Formula	Space group	Method	Result
LaCoN3	P-1, triclinic	r2SCAN meta-GGA	EFG V_zz (La) 11.3 ×10²¹ V/m²; asymmetry parameter η of the La EFG tensor 0.42; La quadrupolar coupling constant C_Q (absolute value) 56.3 MHz; highest-frequency La NQR line 11.8 MHz; EFG V_zz (Co) 3.75 ×10²¹ V/m²; asymmetry parameter η of the Co EFG tensor 0.68
La4GeSe2S	Imma	r²SCAN+rVV10	EFG V_zz (Ge) 0.62 ×10²¹ V/m²; asymmetry parameter η of the Ge EFG tensor 0.93; Ge quadrupolar coupling constant C_Q (absolute value) 2.93 MHz; highest-frequency Ge NQR line 0.452 MHz; EFG V_zz (S) -0.86 ×10²¹ V/m²; asymmetry parameter η of the S EFG tensor 0.60
KRhH2F8	P-1, triclinic	r²SCAN+rVV10	EFG V_zz (K) -2.47 ×10²¹ V/m²; asymmetry parameter η of the K EFG tensor 0.95; K quadrupolar coupling constant C_Q (absolute value) 3.61 MHz; highest-frequency K NQR line 2.06 MHz; EFG V_zz (Rh) 18.6 ×10²¹ V/m²; asymmetry parameter η of the Rh EFG tensor 0.38
Sc2GaAs	Cmcm	r2SCAN meta-GGA	EFG V_zz (Ga) -3.68 ×10²¹ V/m²; asymmetry parameter η of the Ga EFG tensor 0.41; Ga quadrupolar coupling constant C_Q (absolute value) 15.2 MHz; highest-frequency Ga NQR line 7.83 MHz; EFG V_zz (As) -4.12 ×10²¹ V/m²; asymmetry parameter η of the As EFG tensor 0.15
Ba2SrZn3	P4/mmm, tetragonal	r2SCAN meta-GGA	EFG V_zz (Ba) -1.70 ×10²¹ V/m²; asymmetry parameter η of the Ba EFG tensor 0.00; Ba quadrupolar coupling constant C_Q (absolute value) 9.72 MHz; highest-frequency Ba NQR line 4.86 MHz; EFG V_zz (Sr) 1.93 ×10²¹ V/m²; asymmetry parameter η of the Sr EFG tensor 0.00
C5H3BrOS	P21/c, monoclinic	r²SCAN+rVV10	EFG V_zz (O) -17.3 ×10²¹ V/m²; asymmetry parameter η of the O EFG tensor 0.21; O quadrupolar coupling constant C_Q (absolute value) 10.7 MHz; highest-frequency O NQR line 3.19 MHz; EFG V_zz (S) 15.7 ×10²¹ V/m²; asymmetry parameter η of the S EFG tensor 0.48
Y2Pt6GaB	R-3m	r2SCAN meta-GGA	EFG V_zz (B) -0.23 ×10²¹ V/m²; asymmetry parameter η of the B EFG tensor 0.00; B quadrupolar coupling constant C_Q (absolute value) 0.226 MHz; highest-frequency B NQR line 0.113 MHz
FrBiS2	R-3m, rhombohedral	r²SCAN+rVV10	EFG V_zz (Fr) -39.2 ×10²¹ V/m²; asymmetry parameter η of the Fr EFG tensor 0.00; EFG V_zz (Bi) 2.98 ×10²¹ V/m²; asymmetry parameter η of the Bi EFG tensor 0.00; Bi quadrupolar coupling constant C_Q (absolute value) 30.4 MHz; highest-frequency Bi NQR line 5.06 MHz
Mn3Pd12Al	P4/mmm, tetragonal	r2SCAN meta-GGA	EFG V_zz (Al) -0.27 ×10²¹ V/m²; asymmetry parameter η of the Al EFG tensor 0.00; Al quadrupolar coupling constant C_Q (absolute value) 0.945 MHz; highest-frequency Al NQR line 0.284 MHz
Sr5V3O13	P63/m	r2SCAN meta-GGA	EFG V_zz (V) -2.25 ×10²¹ V/m²; asymmetry parameter η of the V EFG tensor 0.10; V quadrupolar coupling constant C_Q (absolute value) 2.83 MHz; highest-frequency V NQR line 0.606 MHz
Sr2MgAg3Ga4	P-4m2, tetragonal	r2SCAN meta-GGA	EFG V_zz (Sr) 2.75 ×10²¹ V/m²; asymmetry parameter η of the Sr EFG tensor 0.19; Sr quadrupolar coupling constant C_Q (absolute value) 20.3 MHz; highest-frequency Sr NQR line 3.37 MHz; EFG V_zz (Mg) -0.49 ×10²¹ V/m²; asymmetry parameter η of the Mg EFG tensor 0.00
Bi3InTa4O16	P1	r2SCAN meta-GGA	EFG V_zz (In) -8.34 ×10²¹ V/m²; asymmetry parameter η of the In EFG tensor 0.77; In quadrupolar coupling constant C_Q (absolute value) 156 MHz; highest-frequency In NQR line 24.6 MHz
Ti4Rh3	R-3, rhombohedral	r2SCAN meta-GGA	EFG V_zz (Rh) -3.40 ×10²¹ V/m²; asymmetry parameter η of the Rh EFG tensor 0.13
Sr3Pd3Ga2	Pnma, orthorhombic	r2SCAN meta-GGA	EFG V_zz (Ga) 4.24 ×10²¹ V/m²; asymmetry parameter η of the Ga EFG tensor 0.90; Ga quadrupolar coupling constant C_Q (absolute value) 17.5 MHz; highest-frequency Ga NQR line 9.88 MHz
LaMg6In4	P-6m2	r2SCAN meta-GGA	EFG V_zz (La) -4.44 ×10²¹ V/m²; asymmetry parameter η of the La EFG tensor 0.00; La quadrupolar coupling constant C_Q (absolute value) 22.1 MHz; highest-frequency La NQR line 4.74 MHz
NaAg2PSe4	I-42m	r²SCAN+rVV10	EFG V_zz (P) 0.72 ×10²¹ V/m²; asymmetry parameter η of the P EFG tensor 0.00; EFG V_zz (Se) 44.3 ×10²¹ V/m²; asymmetry parameter η of the Se EFG tensor 0.36
2H-CuFeO2	P63/mmc, hexagonal	r²SCAN+U	EFG V_zz (O) 3.04 ×10²¹ V/m²; asymmetry parameter η of the O EFG tensor 0.03; O quadrupolar coupling constant C_Q (absolute value) 1.88 MHz; highest-frequency O NQR line 0.564 MHz
Y2Pd6B	Fm-3m	r2SCAN meta-GGA	EFG V_zz (Y) 0.00 ×10²¹ V/m²; EFG V_zz (Pd) -7.14 ×10²¹ V/m²; asymmetry parameter η of the Pd EFG tensor 0.00; Pd quadrupolar coupling constant C_Q (absolute value) 114 MHz; highest-frequency Pd NQR line 34.2 MHz; EFG V_zz (B) 0.00 ×10²¹ V/m²
LaRhPtP	P4/nmm, tetragonal	r2SCAN meta-GGA	EFG V_zz (P) 0.79 ×10²¹ V/m²; asymmetry parameter η of the P EFG tensor 0.00
SmAuIn	P-62m	r2SCAN meta-GGA	EFG V_zz (In) -5.66 ×10²¹ V/m²; asymmetry parameter η of the In EFG tensor 0.36; In quadrupolar coupling constant C_Q (absolute value) 106 MHz; highest-frequency In NQR line 17.4 MHz
Ba4P2Se	I41/amd, tetragonal	r²SCAN+rVV10	EFG V_zz (Ba) 1.85 ×10²¹ V/m²; asymmetry parameter η of the Ba EFG tensor 0.92; Ba quadrupolar coupling constant C_Q (absolute value) 10.6 MHz; highest-frequency Ba NQR line 5.98 MHz; EFG V_zz (P) 1.86 ×10²¹ V/m²; asymmetry parameter η of the P EFG tensor 0.73
Sc2Ag	Pnma	r2SCAN meta-GGA	EFG V_zz (Ag) -7.18 ×10²¹ V/m²; asymmetry parameter η of the Ag EFG tensor 0.93
CaY2Ru	P4/mmm, tetragonal	r2SCAN meta-GGA	EFG V_zz (Ca) -1.95 ×10²¹ V/m²; asymmetry parameter η of the Ca EFG tensor 0.00; Ca quadrupolar coupling constant C_Q (absolute value) 1.92 MHz; highest-frequency Ca NQR line 0.412 MHz; EFG V_zz (Y) -0.35 ×10²¹ V/m²; asymmetry parameter η of the Y EFG tensor 0.00
CaAg2Sn2	I4/mmm, tetragonal	r2SCAN meta-GGA	EFG V_zz (Ca) 0.87 ×10²¹ V/m²; asymmetry parameter η of the Ca EFG tensor 0.00; Ca quadrupolar coupling constant C_Q (absolute value) 0.858 MHz; highest-frequency Ca NQR line 0.184 MHz; EFG V_zz (Ag) -1.15 ×10²¹ V/m²; asymmetry parameter η of the Ag EFG tensor 0.00